[r2SCAN] W3Ni (P21/m): volumetric mass density = 17.41 g/cm3, energy above the convex hull of competing phases = 41 meV per atom, energy of cohesion = 7.12 eV atom⁻¹, density of states at the Fermi level = 0.46 per eV per atom
[r²SCAN+rVV10] ScSbO4 (P2/c): volumetric mass density = 5.52 g/cm3, energy above the convex hull of competing phases = -85 meV per atom, energy of cohesion = 5.69 eV atom⁻¹
[r²SCAN+rVV10] amorphous (Al2O3)0.54(La2O3)0.39(Ta2O5)0.07 (remark: a learned potential made the glass): gravimetric density = 5.007 g/cm3, tensile modulus = 94.747 GPa, mean coordination of the cations = 5.443, average distance between bonded atoms = 2.158 Å, formation energy = -3.446 eV atom⁻¹
[r²SCAN+rVV10] Ag8Cu8Zn8Sn7ReSe32 (I-4): volumetric mass density = 5.86 g/cm3, energy above the convex hull of competing phases = 62 meV per atom, energy of cohesion = 3.37 eV atom⁻¹
[r2SCAN] MoCr2 (Fd-3m): volumetric mass density = 8.611 g/cm3, mean nearest-neighbour (NN) spacing = 2.526 Å, unit-cell parameter a = 6.757 Å, average bond length from Mo to its 16 closest atoms = 2.832 Å
[r²SCAN+rVV10] ScGaHfSe4 (P21/m): volumetric mass density = 5.93 g/cm3, energy above the convex hull of competing phases = 92 meV per atom, energy of cohesion = 4.91 eV atom⁻¹
[r2SCAN] Ca2Ta2O7 (P21): volumetric mass density = 6.548 g/cm3, mean nearest-neighbour (NN) spacing = 1.988 Å, unit-cell parameter a = 7.678 Å, b lattice parameter = 5.482 Å, lattice constant c = 13.49 Å, lattice angle β of the conventional cell = 98.25 deg
[r2SCAN] MnCo2Ga4 (Immm): volumetric mass density = 7.78 g/cm3, energy above the convex hull of competing phases = 115 meV per atom, energy of cohesion = 3.54 eV atom⁻¹, density of states at the Fermi level = 0.19 per eV per atom